First-principles data

Q: What does PBEsol give for ZrMnPt2 (Pmmm, no. 47) ((001) in-plane biaxial strain of +1%, no out-of-plane cell relaxation) (remark: not the ground state)?
A: The mean nearest-neighbour (NN) spacing is 2.801 Å, the shortest center-to-vertex distance in the Zr coordination polyhedron is 2.801 Å and the longest Zr–neighbour distance in the first coordination sphere is 2.834 Å.

Task: estimate the r2SCAN result for HoGa (Cmcm).
Answer: interband ε_2 at 0.5 eV 28, interband ε_2 at 0.75 eV 28, interband ε_2 at 1 eV 24, interband ε_2 at 1.25 eV 19, interband ε_2 at 1.5 eV 19 and interband ε_2 at 2 eV 15

Q: What does r2SCAN+SOC give for MgMnSe2 (R-3m)?
A: The magnetocrystalline anisotropy constant is 0.024 MJ/m³ and the magneto-crystalline anisotropy energy E_MCA is 0.012 meV per magnetic atom.

Q: What does r2SCAN give for BaAg2Al6 (P4/mmm, no. 123)?
A: The density of electronic states at ε_F is 0.29 per eV per atom.

Task: estimate the r2SCAN+SOC result for positive charge carriers (holes) in Rb2HgSnTe4 (I-42m, no. 121) (remark: The undoped crystal's own electrons and holes change the coefficient by 10 μV/K or more up to 10¹⁸ per cm³ at 600 K and up to 10¹⁹ at 900 K, and the second set's often at heavier doping and lower temperature too. Those values, of which some even have their sign reversed, hang on the gap, and on giving electrons and holes the same relaxation time. r2SCAN usually makes a gap too narrow. HSE06 gives these bands a gap of 1.00 eV).
Answer: thermopower S with 1e+18 carriers/cm³ at 900 K -106 uV/K, thermopower S with 1e+19 carriers/cm³ at 900 K 414 uV/K, thermopower S with 1e+20 carriers/cm³ at 900 K 298 uV/K and thermopower S with 1e+21 carriers/cm³ at 900 K 121 uV/K

Q: What does r2SCAN give for Sr3CrN4 (Pmn21) (remark: elastically unstable)?
A: The elastic constant C11 is 100 GPa, the elastic constant C12 is 84.8 GPa, the elastic constant C13 is 59.0 GPa, the elastic constant C22 is 120 GPa, the elastic constant C23 is 60.7 GPa and the elastic constant C33 is 95.7 GPa.

Task: estimate the PBEsol result for Cd4Zn3S6Se (R3m, no. 160) (at 1 GPa).
Answer: volume per atom 22.4 Å^3/atom

Task: estimate the r2SCAN result for the Mg_B–C_B center in zinc-blende boron nitride.
Answer: metastable (-1/0) defect level above the top of the valence band 4.90 eV and metastable (-2/-1) defect level above the top of the valence band 4.89 eV